Calculated properties

r2SCAN+rVV10 and r2SCAN gives tetragonal In3CuP2Te2 (P-4m2, #115) an electron Fröhlich parameter α_e of 0.076, a polaronic binding energy of a conduction electron of 2.4 meV, a polaronic electron mass of 0.050 mₑ, a Fröhlich polaron coupling constant for holes of 0.214 and an E_b (hole polaron) of 6.7 meV.
r2SCAN predicts that tetragonal Cu4P (I-42m, #121) has an interband part of Im ε(ω) at a photon energy of 0.5 eV of 11, an interband part of Im ε(ω) at a photon energy of 0.75 eV of 16, an interband part of Im ε(ω) at a photon energy of 1 eV of 23, an interband part of Im ε(ω) at a photon energy of 1.25 eV of 25, an interband part of Im ε(ω) at a photon energy of 1.5 eV of 19 and an interband part of Im ε(ω) at a photon energy of 2 eV of 21.
r2SCAN with spin–orbit coupling predicts that half-Heusler SnAuEr (remark: The undoped crystal's own electrons and holes change the coefficient by 10 μV/K or more up to 10²⁰ per cm³ at 300 K, up to 10²⁰ at 600 K and up to 10²⁰ at 900 K, and the second set's often at heavier doping and lower temperature too. Those values, of which some even have their sign reversed, hang on the overlap, and on giving electrons and holes the same relaxation time. r2SCAN can close a real gap. In the DFT code and without spin-orbit coupling, HSE06 gives these bands a gap of 0.20 eV) has a Seebeck coefficient at zero doping and 300 K with 1/τ(E) ∝ DOS(E) of 39 μV/K, a Seebeck coefficient at zero doping and 600 K with 1/τ(E) ∝ DOS(E) of 29 μV/K and a Seebeck coefficient at zero doping and 900 K with 1/τ(E) ∝ DOS(E) of 19 μV/K.
r2SCAN+U gives orthorhombic CrTbO3 (at 600 K) an upper cut-off frequency enclosing 50% of the integrated spectral thermal conductivity κ(ω) for 100 nm grains of 74 1/cm and an upper cut-off frequency enclosing 90% of the integrated spectral thermal conductivity κ(ω) for 100 nm grains of 297 1/cm.
PET-OMat-S+D3(BJ) (machine-learned potential) gives orthorhombic Zn3Se2Te (C222, #21) (remark: without LO-TO splitting) a highest phonon wavenumber at q = 0 (without LO–TO splitting) of 226 1/cm.
HSE06 gives Mo2IrRh (I4/mmm) a lowest zone-centre optic mode frequency (negative when imaginary) of 144.0 1/cm.
HSE06 predicts that monoclinic CmNbO4 (P2/c, #13) has a computed direct gap E_g^dir of 4.81 eV and a computed E_g^SOC of 4.17 eV.
r2SCAN gives LiOsO3 (R-3c) an incompressibility of 188 GPa.
HSE06 predicts that orthorhombic CoMnV6 (Cmmm, #65) (+0.75% biaxial strain in the (010) plane) has a computed bandgap energy of 0.00 eV.
r2SCAN gives monoclinic ordered NbW2.5Mo2.5 (C2/m, #12) an incompressibility of 276 GPa.
r2SCAN gives cubic AgCu4Gd (F-43m, #216) an interband part of Im ε(ω) at a photon energy of 0.5 eV of 141, an interband part of Im ε(ω) at a photon energy of 0.75 eV of 48, an interband part of Im ε(ω) at a photon energy of 1 eV of 21, an interband part of Im ε(ω) at a photon energy of 1.25 eV of 11, an interband part of Im ε(ω) at a photon energy of 1.5 eV of 10 and an interband part of Im ε(ω) at a photon energy of 2 eV of 19.
HSE06 predicts that tetragonal MoW4Ge3 (I4/mcm, #140) has a computed bandgap energy of 0.00 eV.